First-principles data

MVS run on Ca₃OTe₂ [P-3m1] finished: theoretical direct band gap = 2.015 eV
HSE run on LuBaO₆I [P312], ε_biax = +2% in the (0001) plane finished: theoretical direct band gap = 4.104 eV, energy relative to the unstrained structure = 9.088 meV/atom, mean in-plane stress (negative in compression) = 4.354 GPa
HSEsol run on Cd₃Mg₂STe₄ [Imm2] finished: theoretical direct band gap = 1.689 eV
DD-RSH-CAM run on RbLiGa2S4 [I-4], +2% biaxial strain in the (100) plane finished: theoretical direct band gap = 4.232 eV
vdW-DF3-opt2 run on Au₂Cs₃Br [Immm], at 4 gigapascals finished: theoretical direct band gap = 1.336 eV
HSE run on t-ZrO₂, uniaxial ε_[100] = +3%, ε_⊥ = 0 finished: theoretical direct band gap = 5.591 eV; vs measured: ZrO2 (tetragonal, P42/nmc): smallest direct gap = 5.87 eV (film, nanostructure, 5 nm layers in Al2O3 nanolaminate, Al2O3 absorption subtracted, optical transmission and reflection)
HSE run on AlSiCN [P3m1], ε_biax = +1.2% in the (0001) plane finished: theoretical direct band gap = 5.272 eV
HSE run on SnMgPb₂Se₄ [P2/m], uniaxial ε_[010] = +2.25%, ε_⊥ = 0 finished: theoretical direct band gap = 0.290 eV